First-principles data

compound & space group & theory & computed difference between the minimum direct gap and the fundamental gap with the optimally tuned hybrid functional [eV] \\
\hline
monoclinic Lu$_2$WO$_6$ & P2/c & an optimally tuned hybrid (PBE-based, with a spin-orbit correction) & 0.00 \\